In5S5Br (space group Pmn21) | HSE06 + spin-orbit coupling | intrinsic a-axis conductivity per unit relaxation time (σa/τ) at T = 900 K 0.00023 ×10¹⁸ per Ω m s | intrinsic electrical conductivity in the b direction divided by the relaxation time at 900 K 6.8e-05 ×10¹⁸ per Ω m s | σcc/τ at zero doping and T = 900 K 0.00016 ×10¹⁸ per Ω m s
SrZrO2S (space group P4mm) | DFT (r2SCAN) | formation energy -3.1 eV atom⁻¹
YCrO3 (space group C2/c) | r2SCAN+U | Cr–O nearest-neighbor distance 1.94 Å | Y–O nearest-neighbor distance 2.22 Å
TeO2F2 (space group P4/mmm) | hybrid DFT (HSE06) | calculated min. direct gap 3.73 eV | calculated band gap in the presence of spin-orbit coupling 2.15 eV | calculated direct gap Eg,dir with spin-orbit coupling included 3.73 eV
SrCaIn4Sb2As2 (space group P21/m) | HSE06+D3 | calculated energy gap 0.5 eV
BiTi4N2S (space group P-6m2) | DFT (r2SCAN) (remark: metallic, and in good metals electrons carry most of the heat) | B/G 1.99 | longitudinal sound velocity vL 6.14 km/s | sound velocity vT (shear mode) 3.37 km/s | Debye-averaged speed of sound 3.76 km/s | T_Debye 467 K | minimum lattice thermal conductivity κ_min 1.2 W m⁻¹ K⁻¹
HfTiP2 (space group P-6m2) | DFT (r2SCAN) | lightness (L*) 76 | CIE a* 1 | CIELAB yellow-blue coordinate b* 8 | chroma in the CIE L*a*b* colour space 8
Sr4Mg3 (space group I4/mmm) | DFT (r2SCAN) | second-order elastic constant C11 29.1 GPa | second-order elastic constant C12 9.5 GPa | second-order elastic constant C13 13.7 GPa | second-order elastic constant C33 27.2 GPa | second-order elastic constant C44 13.8 GPa | second-order elastic constant C66 14.6 GPa